r2SCAN run on NiCu2Sn4 (C2/m) finished: magnitude of the Cu quadrupole coupling constant = 6.09 MHz, position of the highest-frequency peak in the copper NQR spectrum = 3.07 MHz
r2SCAN run on K2Hf(PO4)2 (P-3) finished: mh (∥ ab) = 12 m_0, hole mass parallel to the c-axis = 11 m_0
r2SCAN run on Sc2(HPO3)3 (P63/m) finished: incompressibility = 20 GPa
r2SCAN run on Y4Ir2In5 (P2/m), Mössbauer hyperfine parameters of 193Ir finished: chemical isomer shift of Ir relative to iridium metal = 1.49 mm/s
r2SCAN run on Rb3PdF6 (P21/c) finished: ΔE_hull = 14 meV per atom, cohesive energy = 3.61 eV per atom, density = 4.18 g cm⁻³
r2SCAN run on MgTiIrIn (F-43m) finished: cell volume per atom = 16.6 Å3/atom
r2SCAN+rVV10 run on BaAg2SiTe2Se2 (C2) finished: first-order pressure coefficient of the electronic gap = -43.7 meV/GPa, calculated dE_g/d ln V = 1.29 eV, calculated volume deformation potential of the minimum direct band gap = 1.29 eV, B = 29.4 GPa
r2SCAN run on Ag2AlCr2S6 (C2/m), T = 300 K finished: single-grain lattice thermal conductivity κl (a axis, 100 nm grain) = 4.5 W/m-K, κL along b in a single 100 nm grain = 3.3 W/m-K, intragrain lattice thermal conductivity along c for a grain size of 100 nm = 4.5 W/m-K
r2SCAN run on Fe2Co2Ni5Au3 (Cm) finished: calculated E_gap = 0.00 eV
r2SCAN run on Pd2Sb (Cmc2_1), (100) facet, Pd2Sb termination above Pd2Sb finished: surface energy γ = 0.97 J/m^2
r2SCAN+rVV10 run on In3SiF7 (Cm) finished: in-plane me* = 0.65 m_0, DOS effective mass md* of the conduction band = 1.3 m_0, NC (300 K) = 3.9e+19 per cm³, energy difference between the first and second conduction bands = 0.57 eV, effective hole mass = 1.1 m_0, hole effective mass parallel to the layers = 1.5 m_0
r2SCAN run on CuWO3F2 (P21/m) finished: me* = 20.00 m_0
r2SCAN run on Mn3Fe3Si2B (P-62m) finished: largest atomic magnetic moment = 2.93 μB, magnetization = 1.74 T, unsigned degree of spin polarisation at EF = 43 %, energy gain of the FM state over the most stable alternative spin configuration = 28 meV per magnetic atom
r2SCAN run on YCuZnGe2 (I-4m2) finished: interband ε2 at 0.5 eV = 65, interband ε2 at 0.75 eV = 24, interband ε2 at 1 eV = 20, interband ε2 at 1.25 eV = 20, interband ε2 at 1.5 eV = 18, interband ε2 at 2 eV = 18
r2SCAN+rVV10 run on Cs2RuCl4F2 (I4/mmm) finished: electric field gradient Vzz at Cs = -5.71 ×10²¹ V/m², ηQ(Cs) = 0.00, magnitude of the Cs quadrupole coupling constant = 0.473 MHz, position of the highest-frequency peak in the cesium NQR spectrum = 0.101 MHz, electric field gradient Vzz at Ru = 16.4 ×10²¹ V/m², ηQ(Ru) = 0.00
r2SCAN+rVV10 run on C15H12ClF2N3O3 (P-1) finished: NN C–H separation = 1.08 Å, NN C–O separation = 1.22 Å, NN C–N separation = 1.31 Å, NN C–F separation = 1.34 Å, nearest-neighbour spacing d(C–C) = 1.37 Å, NN C–Cl separation = 1.79 Å